## Cu (110) [Fm-3m] with a SrF2 (110) [Fm-3m] overlayer
r2SCAN+rVV10 results
remark: an idealized interface; this method failed its lab check
inverse interfacial capacitance density at fixed ionic positions: 1.8 m²/F
added EOT (electronic response only): 0.6 Å